First-principles data

Calculations on tetragonal yttrium nickel antimonide (Y2NiSb4) (P-4m2, No. 115) with r2SCAN+rVV10 yield an unscreened free-carrier plasma energy ħω_p of 4.00 eV, a minimum unscreened plasma energy over polarizations of 1.63 eV, a position of the lowest plasmon resonance of 15.37 eV, a LSPR quality factor −ε′/ε″ (λ = 633 nm) of 0.41, an opaque-surface solar absorptance α_sol of 41 % and a visible light transmission (VLT) through a 10 nm film of 45 %. Calculations on orthorhombic strontium nickel phosphide (Sr3Ni2P3) (Cmcm, No. 63) with r2SCAN yield an unscreened free-carrier plasma energy ħω_p of 1.94 eV, a minimum unscreened plasma energy over polarizations of 0.76 eV, a position of the lowest plasmon resonance of 14.01 eV, an opaque-surface solar absorptance α_sol of 61 %, a visible light transmission (VLT) through a 10 nm film of 37 % and a bandwidth of hyperbolic dispersion of 0.30 eV. With r2SCAN, we obtain for Sr2Ni3PtGe4 (P-4m2) an unscreened free-carrier plasma energy ħω_p of 4.59 eV, a minimum unscreened plasma energy over polarizations of 3.13 eV, a position of the lowest plasmon resonance of 14.87 eV, a LSPR quality factor −ε′/ε″ (λ = 633 nm) of 0.65, an opaque-surface solar absorptance α_sol of 37 % and a visible light transmission (VLT) through a 10 nm film of 42 %. With r2SCAN, we obtain for tetragonal strontium nickel phosphide (SrNi2P4) (I4/mmm, No. 139) an unscreened free-carrier plasma energy ħω_p of 3.43 eV, a minimum unscreened plasma energy over polarizations of 3.16 eV, a position of the lowest plasmon resonance of 15.97 eV, an opaque-surface solar absorptance α_sol of 56 %, a visible light transmission (VLT) through a 10 nm film of 35 % and a bandwidth of hyperbolic dispersion of 0.00 eV. With r2SCAN+rVV10, we obtain for Ba2AuGa (R3m) an unscreened free-carrier plasma energy ħω_p of 2.70 eV, a minimum unscreened plasma energy over polarizations of 1.87 eV, a position of the lowest plasmon resonance of 7.22 eV, a LSPR quality factor −ε′/ε″ (λ = 633 nm) of 0.79, an opaque-surface solar absorptance α_sol of 43 % and a visible light transmission (VLT) through a 10 nm film of 49 %. Calculations on orthorhombic copper tantalum selenide (CuTa2Se5) (Cmcm, No. 63) with r2SCAN+rVV10 yield an unscreened free-carrier plasma energy ħω_p of 2.67 eV, a minimum unscreened plasma energy over polarizations of 0.46 eV, a position of the lowest plasmon resonance of 19.93 eV, an opaque-surface solar absorptance α_sol of 62 %, a visible light transmission (VLT) through a 10 nm film of 42 % and a bandwidth of hyperbolic dispersion of 0.75 eV. With r2SCAN, we obtain for tetragonal MgHf4Pd15 intermetallic (P4/mmm, No. 123) an unscreened free-carrier plasma energy ħω_p of 3.35 eV, a minimum unscreened plasma energy over polarizations of 2.96 eV, a position of the lowest plasmon resonance of 9.61 eV, an opaque-surface solar absorptance α_sol of 47 %, a visible light transmission (VLT) through a 10 nm film of 10 % and a bandwidth of hyperbolic dispersion of 0.00 eV. Calculations on tetragonal zirconium ruthenium antimonide (Zr5RuSb2) (I4/mcm, No. 140) with r2SCAN yield an unscreened free-carrier plasma energy ħω_p of 2.45 eV, a minimum unscreened plasma energy over polarizations of 2.26 eV, a position of the lowest plasmon resonance of 16.49 eV, an opaque-surface solar absorptance α_sol of 46 %, a visible light transmission (VLT) through a 10 nm film of 27 % and a bandwidth of hyperbolic dispersion of 0.00 eV. Calculations on orthorhombic As1 Ba1 Sb1 (Amm2, No. 38) with r2SCAN+rVV10 yield an unscreened free-carrier plasma energy ħω_p of 2.80 eV, a minimum unscreened plasma energy over polarizations of 0.81 eV, a position of the lowest plasmon resonance of 12.05 eV, a LSPR quality factor −ε′/ε″ (λ = 633 nm) of 0.26, an opaque-surface solar absorptance α_sol of 52 % and a visible light transmission (VLT) through a 10 nm film of 47 %. With r2SCAN, we obtain for tetragonal ScMgCo intermetallic (I4mm, No. 107) an unscreened free-carrier plasma energy ħω_p of 3.63 eV, a minimum unscreened plasma energy over polarizations of 3.39 eV, a position of the lowest plasmon resonance of 12.66 eV, an opaque-surface solar absorptance α_sol of 46 %, a visible light transmission (VLT) through a 10 nm film of 29 % and a bandwidth of hyperbolic dispersion of 0.00 eV. Calculations on Sr2MgPt3Ga4 (P-4m2) with r2SCAN yield an unscreened free-carrier plasma energy ħω_p of 4.61 eV, a minimum unscreened plasma energy over polarizations of 3.23 eV, a position of the lowest plasmon resonance of 13.19 eV, a LSPR quality factor −ε′/ε″ (λ = 633 nm) of 0.79, an opaque-surface solar absorptance α_sol of 33 % and a visible light transmission (VLT) through a 10 nm film of 35 %. Calculations on trigonal C1 N1 S1 Sc3 (P-3m1, No. 164) with r2SCAN yield an unscreened free-carrier plasma energy ħω_p of 2.50 eV, a minimum unscreened plasma energy over polarizations of 0.18 eV, a position of the lowest plasmon resonance of 14.18 eV, an opaque-surface solar absorptance α_sol of 65 %, a visible light transmission (VLT) through a 10 nm film of 46 % and a bandwidth of hyperbolic dispersion of 0.38 eV. With r2SCAN, we obtain for monoclinic La3Cu4Ag2 intermetallic (C2/m, No. 12) an unscreened free-carrier plasma energy ħω_p of 4.61 eV, a minimum unscreened plasma energy over polarizations of 3.81 eV, a position of the lowest plasmon resonance of 11.24 eV, a LSPR quality factor −ε′/ε″ (λ = 633 nm) of 1.5, an opaque-surface solar absorptance α_sol of 32 % and a visible light transmission (VLT) through a 10 nm film of 49 %. With r2SCAN, we obtain for Mg2Cu3Si (P63/mmc) an unscreened free-carrier plasma energy ħω_p of 5.42 eV, a minimum unscreened plasma energy over polarizations of 4.61 eV, a position of the lowest plasmon resonance of 16.07 eV, an opaque-surface solar absorptance α_sol of 38 %, a visible light transmission (VLT) through a 10 nm film of 15 % and a bandwidth of hyperbolic dispersion of 0.00 eV. With r2SCAN, we obtain for hexagonal tungsten molybdenum nickel phosphide (WMoNi2P4) (P-6m2, No. 187) an unscreened free-carrier plasma energy ħω_p of 3.43 eV, a minimum unscreened plasma energy over polarizations of 3.36 eV, a position of the lowest plasmon resonance of 22.21 eV, an opaque-surface solar absorptance α_sol of 50 %, a visible light transmission (VLT) through a 10 nm film of 23 % and a bandwidth of hyperbolic dispersion of 0.00 eV. Calculations on Y5InTe4 (I4/m) with r2SCAN+rVV10 yield an unscreened free-carrier plasma energy ħω_p of 3.50 eV, a minimum unscreened plasma energy over polarizations of 3.33 eV, a position of the lowest plasmon resonance of 15.50 eV, an opaque-surface solar absorptance α_sol of 58 %, a visible light transmission (VLT) through a 10 nm film of 45 % and a bandwidth of hyperbolic dispersion of 0.00 eV. With r2SCAN+rVV10, we obtain for BaAg2Bi2 (P4/nmm) an unscreened free-carrier plasma energy ħω_p of 3.98 eV, a minimum unscreened plasma energy over polarizations of 1.67 eV, a position of the lowest plasmon resonance of 10.65 eV, an opaque-surface solar absorptance α_sol of 50 %, a visible light transmission (VLT) through a 10 nm film of 28 % and a bandwidth of hyperbolic dispersion of 0.48 eV. Calculations on ZrV2Al5 (I4/mmm) with r2SCAN yield an unscreened free-carrier plasma energy ħω_p of 3.00 eV, a minimum unscreened plasma energy over polarizations of 2.20 eV, a position of the lowest plasmon resonance of 17.04 eV, an opaque-surface solar absorptance α_sol of 44 %, a visible light transmission (VLT) through a 10 nm film of 21 % and a bandwidth of hyperbolic dispersion of 0.00 eV. With r2SCAN, we obtain for orthorhombic TaV5Mo6 intermetallic (Immm, No. 71) an unscreened free-carrier plasma energy ħω_p of 7.30 eV, a minimum unscreened plasma energy over polarizations of 6.88 eV, a position of the lowest plasmon resonance of 11.20 eV, a LSPR quality factor −ε′/ε″ (λ = 633 nm) of 0.03, an opaque-surface solar absorptance α_sol of 33 % and a visible light transmission (VLT) through a 10 nm film of 15 %. With r2SCAN, we obtain for rhombohedral Y3MgPd8 intermetallic (R3m, No. 160) an unscreened free-carrier plasma energy ħω_p of 3.24 eV, a position of the lowest plasmon resonance of 9.02 eV, a LSPR quality factor −ε′/ε″ (λ = 633 nm) of 0.03, an opaque-surface solar absorptance α_sol of 39 %, a visible light transmission (VLT) through a 10 nm film of 21 % and a bandwidth of hyperbolic dispersion of 0.00 eV. With r2SCAN, we obtain for BaSrAu3 (Cmcm) an unscreened free-carrier plasma energy ħω_p of 3.46 eV, a minimum unscreened plasma energy over polarizations of 3.02 eV, a position of the lowest plasmon resonance of 7.30 eV, a LSPR quality factor −ε′/ε″ (λ = 633 nm) of 0.29, an opaque-surface solar absorptance α_sol of 50 % and a visible light transmission (VLT) through a 10 nm film of 46 %. With r2SCAN, we obtain for rhombohedral Sc2CoZn3 intermetallic (R-3m, No. 166) an unscreened free-carrier plasma energy ħω_p of 4.43 eV, a minimum unscreened plasma energy over polarizations of 3.75 eV, a position of the lowest plasmon resonance of 13.68 eV, a LSPR quality factor −ε′/ε″ (λ = 633 nm) of 0.43, an opaque-surface solar absorptance α_sol of 39 % and a visible light transmission (VLT) through a 10 nm film of 29 %. With r2SCAN, we obtain for orthorhombic YPd4 intermetallic (Imma, No. 74) an unscreened free-carrier plasma energy ħω_p of 4.07 eV, a minimum unscreened plasma energy over polarizations of 3.29 eV, a position of the lowest plasmon resonance of 9.53 eV, an opaque-surface solar absorptance α_sol of 43 %, a visible light transmission (VLT) through a 10 nm film of 23 % and a bandwidth of hyperbolic dispersion of 0.00 eV. Calculations on cubic CoPt7 intermetallic (Fm-3m, No. 225) with r2SCAN yield an unscreened free-carrier plasma energy ħω_p of 7.09 eV, a LSPR quality factor −ε′/ε″ (λ = 633 nm) of 0.90, an opaque-surface solar absorptance α_sol of 23 %, a visible light transmission (VLT) through a 10 nm film of 18 % and an average interband ε₂ between 800 and 2500 nm of 52. With r2SCAN, we obtain for cubic BaMg13 intermetallic (Fm-3c, No. 226) an unscreened free-carrier plasma energy ħω_p of 2.86 eV, a position of the lowest plasmon resonance of 9.95 eV, a LSPR quality factor −ε′/ε″ (λ = 633 nm) of 1.5, an opaque-surface solar absorptance α_sol of 20 %, a visible light transmission (VLT) through a 10 nm film of 23 % and an average interband ε₂ between 800 and 2500 nm of 80. Calculations on monoclinic yttrium nickel silicide (Y3Ni7Si4) (C2/m, No. 12) with r2SCAN yield an unscreened free-carrier plasma energy ħω_p of 2.52 eV, a minimum unscreened plasma energy over polarizations of 2.07 eV, a position of the lowest plasmon resonance of 16.80 eV, a LSPR quality factor −ε′/ε″ (λ = 633 nm) of 0.07, an opaque-surface solar absorptance α_sol of 43 % and a visible light transmission (VLT) through a 10 nm film of 26 %. With r2SCAN, we obtain for Hf2Ni2Be15 (R-3m) an unscreened free-carrier plasma energy ħω_p of 3.68 eV, a minimum unscreened plasma energy over polarizations of 3.44 eV, a position of the lowest plasmon resonance of 19.58 eV, a LSPR quality factor −ε′/ε″ (λ = 633 nm) of 0.43, an opaque-surface solar absorptance α_sol of 37 % and a visible light transmission (VLT) through a 10 nm film of 31 %. With r2SCAN+rVV10, we obtain for monoclinic As1 Ge2 Te3 Y6 (C2/m, No. 12) an unscreened free-carrier plasma energy ħω_p of 3.05 eV, a minimum unscreened plasma energy over polarizations of 2.76 eV, a position of the lowest plasmon resonance of 0.81 eV, an onset of interband transitions of 0.85 eV, an optical transparency window width ΔE above the plasmon of 0.03 eV and an opaque-surface solar absorptance α_sol of 63 %. With r2SCAN, we obtain for Ba2Pt3CuGa4 (P-4m2) an unscreened free-carrier plasma energy ħω_p of 4.26 eV, a minimum unscreened plasma energy over polarizations of 2.84 eV, a position of the lowest plasmon resonance of 11.84 eV, a LSPR quality factor −ε′/ε″ (λ = 633 nm) of 0.47, an opaque-surface solar absorptance α_sol of 36 % and a visible light transmission (VLT) through a 10 nm film of 30 %. Calculations on Nb4Mn3Ru (Pmmm) with r2SCAN yield an unscreened free-carrier plasma energy ħω_p of 4.73 eV, a minimum unscreened plasma energy over polarizations of 4.09 eV, a position of the lowest plasmon resonance of 10.80 eV, an opaque-surface solar absorptance α_sol of 40 %, a visible light transmission (VLT) through a 10 nm film of 9 % and a bandwidth of hyperbolic dispersion of 0.00 eV. Calculations on cubic zirconium oxide (Zr4O) (Pm-3m, No. 221) with r2SCAN yield an unscreened free-carrier plasma energy ħω_p of 4.75 eV, a position of the lowest plasmon resonance of 8.89 eV, a LSPR quality factor −ε′/ε″ (λ = 633 nm) of 0.13, an opaque-surface solar absorptance α_sol of 38 %, a visible light transmission (VLT) through a 10 nm film of 17 % and an average interband ε₂ between 800 and 2500 nm of 37. With r2SCAN, we obtain for tetragonal Mg5AgAu2In2 intermetallic (P4/mbm, No. 127) an unscreened free-carrier plasma energy ħω_p of 5.99 eV, a minimum unscreened plasma energy over polarizations of 5.82 eV, a position of the lowest plasmon resonance of 9.82 eV, a LSPR quality factor −ε′/ε″ (λ = 633 nm) of 2.2, an opaque-surface solar absorptance α_sol of 14 % and a visible light transmission (VLT) through a 10 nm film of 23 %.